We ran r2SCAN shifted to the HSE06 gap + SOC on HfBiSbO6 (space group P-31c, no. 163) and found that its no(589 nm) is 2.25 and its real part of the refractive index for E ∥ c at 589 nm is 2.21.
We ran r2SCAN+rVV10 shifted to the HSE06 gap on AuLa5Se8 (space group I-4, no. 82) and found that its no(589 nm) is 3.98 and its real part of the refractive index for E ∥ c at 589 nm is 3.38.
When Sn2Cs4Te7 (space group C2/c, no. 15) is calculated with r2SCAN+rVV10 shifted to the HSE06 gap, the refractive index for 589 nm light polarised parallel to the b-axis is 2.86, the real part of the refractive index for E ∥ c at 589 nm is 2.92 and the RI (589 nm, ⊥ bc plane) is 3.38.
When HgSbF6 (space group P4_2/mcm, no. 132) is calculated with r2SCAN shifted to the HSE06 gap, the no(589 nm) is 0.94 and the real part of the refractive index for E ∥ c at 589 nm is 0.23.
When CuTe2I (space group P2_1/c, no. 14) is calculated with r2SCAN+rVV10 shifted to the HSE06 gap, the RI at 589 nm (47° from the c axis) is 4.06, the refractive index for 589 nm light polarised parallel to the b-axis is 3.95 and the principal refractive index at 589 nm (21° from a) is 4.31.
When KFeCl3 (space group C2/m) is calculated with r2SCAN+U+rVV10 shifted to the HSE06 gap, the RI at 589 nm (33° from the c axis) is 1.67, the refractive index for 589 nm light polarised parallel to the b-axis is 1.71 and the principal refractive index at 589 nm (32° from a) is 1.73.
When SnKCsF4 (space group I4mm, no. 107) is calculated with r2SCAN+rVV10 shifted to the HSE06 gap, the no(589 nm) is 1.66 and the real part of the refractive index for E ∥ c at 589 nm is 1.59.
When Mg5TiO4(BO3)2 (space group Pmc21) is calculated with r2SCAN shifted to the HSE06 gap, the a-axis refractive index at 589 nm is 1.90, the refractive index for 589 nm light polarised parallel to the b-axis is 1.90 and the real part of the refractive index for E ∥ c at 589 nm is 1.88.
When HgNaPS4 (space group I-4, no. 82) is calculated with r2SCAN+rVV10 shifted to the HSE06 gap, the no(589 nm) is 2.33 and the real part of the refractive index for E ∥ c at 589 nm is 2.24.
When CsBa2Ni2H11 (space group I4/mmm) is calculated with r2SCAN shifted to the HSE06 gap, the no(589 nm) is 2.39 and the real part of the refractive index for E ∥ c at 589 nm is 3.07.
When La3GaO6 (space group Cmc21) is calculated with r2SCAN shifted to the HSE06 gap, the a-axis refractive index at 589 nm is 1.97, the refractive index for 589 nm light polarised parallel to the b-axis is 1.97 and the real part of the refractive index for E ∥ c at 589 nm is 1.99.
We ran r2SCAN+U shifted to the HSE06 gap on MoRb3F8 (space group Cmc2_1, no. 36) and found that its a-axis refractive index at 589 nm is 1.58, its refractive index for 589 nm light polarised parallel to the b-axis is 1.57 and its real part of the refractive index for E ∥ c at 589 nm is 1.59.
When C14H7ClN4O5 (space group P-1, no. 2) is calculated with r2SCAN+rVV10 shifted to the HSE06 gap, the principal refractive index at 589 nm (21° from a) is 1.59, the RI at 589 nm (vibration direction 18° from b) is 2.06 and the RI at 589 nm (21° from the c axis) is 2.33.
We ran r2SCAN shifted to the HSE06 gap on Au2RaO4 (space group I4_1/a, no. 88) and found that its no(589 nm) is 2.34 and its real part of the refractive index for E ∥ c at 589 nm is 2.61.
We ran r2SCAN shifted to the HSE06 gap on GdGeSbO6 (space group P312) and found that its no(589 nm) is 1.92 and its real part of the refractive index for E ∥ c at 589 nm is 1.88.
When C16H16O5 (space group P2_1, no. 4) is calculated with r2SCAN+rVV10 shifted to the HSE06 gap, the principal refractive index at 589 nm (30° from a) is 1.72, the refractive index for 589 nm light polarised parallel to the b-axis is 1.72 and the RI at 589 nm (30° from the c axis) is 1.97.
We ran r2SCAN shifted to the HSE06 gap + SOC on ZnBiO2F (space group P4mm, no. 99) and found that its no(589 nm) is 2.15 and its real part of the refractive index for E ∥ c at 589 nm is 1.97.
When RbLaPtO3 (space group C2/m) is calculated with r2SCAN shifted to the HSE06 gap, the RI at 589 nm (4° from the c axis) is 2.12, the refractive index at 589 nm nearly parallel to a* is 2.25 and the refractive index for 589 nm light polarised parallel to the b-axis is 2.35.
We ran r2SCAN+U shifted to the HSE06 gap on V2Ba2KF11 (space group C2/m, no. 12) and found that its RI (589 nm, ⊥ bc plane) is 1.47, its refractive index for 589 nm light polarised parallel to the b-axis is 1.49 and its real part of the refractive index for E ∥ c at 589 nm is 1.50.
When BiF4 (space group I4/mmm, no. 139) is calculated with r2SCAN+rVV10 shifted to the HSE06 gap, the no(589 nm) is 2.03 and the real part of the refractive index for E ∥ c at 589 nm is 1.74.
We ran r2SCAN shifted to the HSE06 gap on BiBO3 (space group R-3c, no. 167) and found that its no(589 nm) is 2.18 and its real part of the refractive index for E ∥ c at 589 nm is 2.11.
When Li2KSbI6 (space group R-3, no. 148) is calculated with r2SCAN shifted to the HSE06 gap + SOC, the no(589 nm) is 2.46 and the real part of the refractive index for E ∥ c at 589 nm is 2.33.
We ran r2SCAN shifted to the HSE06 gap on IrInLaO6 (space group P-31c, no. 163) and found that its no(589 nm) is 3.47 and its real part of the refractive index for E ∥ c at 589 nm is 2.98.
When MoTmSr2O6 (space group C2/m, no. 12) is calculated with r2SCAN+U shifted to the HSE06 gap, the RI at 589 nm (vibration direction 29° from b) is 2.20, the RI at 589 nm (38° from the c axis) is 2.20 and the principal refractive index at 589 nm (62° from a) is 2.27.